According to r2SCAN, AuGaSn (#36) has a cell volume V (Z = 4) of 255.0 Å³. At the EAM (force field) level, PtAu₂ (#139) shows a unit cell volume (Z = 2) of 98.39 Å³ and a volume per atom of 16.40 Å³. According to r²SCAN+D3(BJ)-ATM, LaInOSe₂ (#39) has a cell volume V (20 atoms) of 457.6 Å³ and a volume per atom of 22.88 Å³. At the PET-OMAD-S (machine-learned potential) level, Pt₄Al₃Sn₅ (#215) shows a unit-cell volume (Z = 1) of 241.4 Å³. At the HSE06 level, AgCd₂InSe₄ (#8) shows a volume of the conventional unit cell of 458.8 Å³ and a number of atoms in the cell of 16. At the MACE-MPA-0 (machine-learned potential) level, Nb₃Co₄Ge₂Si₂ (#71) shows a volume of the unit cell (Z = 2) of 300.2 Å³ and a volume per atom of 13.64 Å³. At the r2SCAN level, InGa₅N₆ (#8) shows a cell volume V (24 atoms) of 289.9 Å³. According to HSE06+D3, C₁₂H₁₀P₂Te₂ (#1) has a volume of the unit cell (Z = 1) of 363.9 Å³ and a volume per atom of 13.99 Å³. At the PET-OMAD-S (machine-learned potential) level, CaZn2As2 (P-3m1) shows a volume of the conventional unit cell of 101.8 Å³ and a number of atoms in the cell of 5. At the r2SCAN level, Y₂IrNi₃ (#166) shows a unit cell volume (hexagonal axes) of 283.6 Å³ and a number of atoms in the cell of 18. At the SevenNet-0 (machine-learned potential) level, Fe₇Pt₉ (#139) (remark: not the ground state) shows a unit cell volume of 450.4 Å³ and a number of atoms in the cell of 32. According to PBEsol, Y3Hg2Al7 (R-3m) has a unit cell volume (hexagonal axes, 36 atoms) of 713.0 Å³ and a volume per atom of 19.80 Å³. According to LAK, B₆P₃AsSb₂ (#156) has a unit-cell volume of 173.7 Å³ and a number of atoms in the cell of 12. According to HSE06, Al₄Si₄C₇ (#164) has a unit cell volume (Z = 1) of 162.2 Å³ and a volume per atom of 10.81 Å³. According to r2SCAN, Pr₂CdSi₂ (#127) has a conventional cell volume (Z = 2) of 242.2 Å³. According to WC, Mg₆Al₂N (#225) has a volume of the unit cell of 662.9 Å³ and a number of atoms in the cell of 36.